| formula | space group | case | method | remark | result |
|---|---|---|---|---|---|
| ordered Sn$_{0.25}$Ge$_{0.75}$ | No. 160 | biaxial ε$_∥$ = +1%, (0001) plane | r²SCAN | - | lattice constant a 4.221 Å; lattice constant c 20.42 Å; density 5.322 g/cm³; mean distance to the nearest neighbour 2.520 Å; shortest distance from Sn to its first shell of neighbours 2.611 Å; longest distance from Sn to its first shell of neighbours 2.656 Å |
| Cu3VSe2Te2 | Cmm2 | Bi substituting for Te, 1 in 8 | r²SCAN | - | lattice constant a 8.014 Å; lattice constant b 8.253 Å; lattice constant c 5.749 Å; mean distance from the doped site to its 4 nearest neighbours 2.653 Å; change in volume per atom 0.205 % |
| Mg$_4$ZnSiAl$_4$ | No. 47 | 1/1 superlattice | GGA-PBEsol | doubtful: the k-mesh, or the interpolation on it, may be too coarse | lattice constant a 2.944 Å; lattice constant b 4.378 Å; lattice constant c 13.94 Å |
| Ti$_7$Ag | No. 225 | - | r²SCAN | - | lattice constant a 8.206 Å; density 5.325 g/cm³; mean distance to the nearest neighbour 2.901 Å |